{"compound": "Ca6Ir5Al7", "space_group": "P63/mcm, #193", "method": "DFT (r2SCAN)", "energy above hull [meV/atom]": 13, "cohesive energy [eV/atom]": 4.78, "states at Fermi level [per eV per atom]": 0.73, "unenhanced Sommerfeld coefficient [mJ/(mol K²)]": 31.0, "density [g/cm³]": 6.90, "formation energy with spin-orbit coupling [eV/atom]": -0.710}
{"compound": "Rh2IrAu", "space_group": "P4/mmm", "method": "DFT (r2SCAN)", "energy above hull [meV/atom]": 72, "cohesive energy [eV/atom]": 5.30, "states at Fermi level [per eV per atom]": 0.84, "unenhanced Sommerfeld coefficient [mJ/(mol K²)]": 7.92, "density [g/cm³]": 16.72, "formation energy with spin-orbit coupling [eV/atom]": 0.033}
{"compound": "TiCrAs", "space_group": "Pnma", "method": "DFT (r2SCAN)", "energy above hull [meV/atom]": 48, "cohesive energy [eV/atom]": 4.34, "states at Fermi level [per eV per atom]": 0.24, "unenhanced Sommerfeld coefficient [mJ/(mol K²)]": 1.71, "density [g/cm³]": 6.47}
{"compound": "Au2InGaTe4", "space_group": "I-42m, #121", "method": "r²SCAN+rVV10", "energy above hull [meV/atom]": 51, "cohesive energy [eV/atom]": 3.14, "states at Fermi level [per eV per atom]": 0.018, "unenhanced Sommerfeld coefficient [mJ/(mol K²)]": 0.32, "density [g/cm³]": 7.25, "formation energy with spin-orbit coupling [eV/atom]": -0.210}
{"compound": "Ca3Rh2As4", "space_group": "C2/m, #12", "method": "DFT (r2SCAN)", "energy above hull [meV/atom]": 87, "cohesive energy [eV/atom]": 4.15, "states at Fermi level [per eV per atom]": 0.34, "unenhanced Sommerfeld coefficient [mJ/(mol K²)]": 7.29, "density [g/cm³]": 5.55}
{"compound": "CaMg2Ga2", "space_group": "I4/mmm", "method": "DFT (r2SCAN)", "energy above hull [meV/atom]": 0.0, "cohesive energy [eV/atom]": 2.60, "states at Fermi level [per eV per atom]": 0.47, "unenhanced Sommerfeld coefficient [mJ/(mol K²)]": 5.60, "density [g/cm³]": 3.36}
{"compound": "Nb5MnRu6", "space_group": "Immm, #71", "method": "DFT (r2SCAN)", "energy above hull [meV/atom]": 20, "cohesive energy [eV/atom]": 6.39, "states at Fermi level [per eV per atom]": 0.59, "unenhanced Sommerfeld coefficient [mJ/(mol K²)]": 16.7, "density [g/cm³]": 10.07}
{"compound": "ordered TiTe0.5Se1.5", "space_group": "C2/m, #12", "method": "r²SCAN+rVV10", "energy above hull [meV/atom]": 5, "cohesive energy [eV/atom]": 4.59, "states at Fermi level [per eV per atom]": 0.26, "unenhanced Sommerfeld coefficient [mJ/(mol K²)]": 1.86, "density [g/cm³]": 5.40, "formation energy with spin-orbit coupling [eV/atom]": -1.185}
{"compound": "Hf3TaAl8", "space_group": "R3m, #160", "method": "DFT (r2SCAN)", "energy above hull [meV/atom]": 34, "cohesive energy [eV/atom]": 5.09, "states at Fermi level [per eV per atom]": 0.43, "unenhanced Sommerfeld coefficient [mJ/(mol K²)]": 12.1, "density [g/cm³]": 7.73, "formation energy with spin-orbit coupling [eV/atom]": -0.439}
{"compound": "MgIrZn2", "space_group": "I4/mmm", "method": "DFT (r2SCAN)", "energy above hull [meV/atom]": 30, "cohesive energy [eV/atom]": 3.28, "states at Fermi level [per eV per atom]": 0.34, "unenhanced Sommerfeld coefficient [mJ/(mol K²)]": 3.16, "density [g/cm³]": 10.09, "formation energy with spin-orbit coupling [eV/atom]": -0.322}
{"compound": "Sr3Bi2O", "space_group": "Cmcm, #63", "method": "r²SCAN+rVV10", "energy above hull [meV/atom]": 42, "cohesive energy [eV/atom]": 3.96, "states at Fermi level [per eV per atom]": 0.15, "unenhanced Sommerfeld coefficient [mJ/(mol K²)]": 2.04, "density [g/cm³]": 6.32, "formation energy with spin-orbit coupling [eV/atom]": -1.659}
{"compound": "SrCaRhP", "space_group": "Amm2", "method": "DFT (r2SCAN)", "energy above hull [meV/atom]": 90, "cohesive energy [eV/atom]": 4.07, "states at Fermi level [per eV per atom]": 0.19, "unenhanced Sommerfeld coefficient [mJ/(mol K²)]": 1.84, "density [g/cm³]": 4.48}